First-principles data

We ran r²SCAN+U on NaMn₂CrCl₈ [P2/m, #10] and found that its effective mass of electrons at an angle of 2° to [101̄] is 0.49 m0, its m_e* along [101] is 3.8 m0 and its electron effective mass along the b axis is 10 m0.

We ran r²SCAN+U+rVV10 on CsPbCoCl₅ [C2/c, #15] and found that its electron effective mass along the b axis is 6.0 m0, its effective electron mass at 9° to the a direction is 12 m0 and its electron effective mass at 9° from c* is 44 m0.

When AcTeCl [P4/nmm, #129] is calculated with r²SCAN+rVV10, the effective mass of electrons in the (001) plane is 0.31 m0 and the electron effective mass along c is 0.76 m0.

We ran r²SCAN+rVV10 on C₁₆H₁₅BrN₂S₂ [P1̄, #2] and found that its effective mass of electrons at an angle of 6° to [111] is 1.0 m0, its effective mass of electrons at an angle of 4° to [11̄0] is 12 m0 and its effective mass of electrons at an angle of 25° to [111̄] is 20 m0.

We ran r²SCAN on K₃Ca(CO₃)(PO₄) [P2₁/m, #11] and found that its electron effective mass along the b axis is 0.53 m0, its effective electron mass at 2° to the a direction is 0.63 m0 and its electron effective mass at 2° from c* is 0.79 m0.

We ran r²SCAN+rVV10 on Rb3Ce2TmS6 [C2/m] and found that its electron effective mass at 11° from c* is 0.87 m0, its electron effective mass along the b axis is 0.95 m0 and its effective electron mass at 11° to the a direction is 0.97 m0.

When C₁₄H₂₀N₂S₂ [P1̄, #2] is calculated with r²SCAN+rVV10, the effective mass of electrons at an angle of 8° to [11̄0] is 2.5 m0, the effective electron mass at 20° to the a direction is 3.8 m0 and the electron effective mass at 4° from c* is 25 m0.

When Tl(H₂)(SeH) [P2₁/c, #14] is calculated with r²SCAN+rVV10, the effective electron mass along c* is 0.30 m0, the electron effective mass along [100] is 1.4 m0 and the electron effective mass along the b axis is 1.6 m0.

When C₃₀H₂₄Cl₂CuN₄O₂ [P1̄, #2] is calculated with r²SCAN+rVV10, the electron effective mass at 13° from the normal to the bc plane is 4.0 m0, the electron effective mass m_e* (6° off the b-axis) is 10 m0 and the electron effective mass at 4° from c* is 39 m0.

We ran r²SCAN+rVV10 on C14H9N3O3 [P21] and found that its electron effective mass along [100] is 5.8 m0 and its electron effective mass along the b axis is 8.9 m0.

We ran r²SCAN on AgV₂O₆ [C2/c, #15] and found that its effective mass of electrons at an angle of 5° to [101̄] is 4.6 m0, its electron effective mass along the b axis is 10 m0 and its electron effective mass at 27° from c* is 13 m0.

We ran r²SCAN+rVV10 on C₁₆H₁₂N₂O₈Zn [Fdd2, #43] and found that its electron effective mass along c is 4.8 m0, its electron effective mass along [100] is 7.0 m0 and its electron effective mass along the b axis is 41 m0.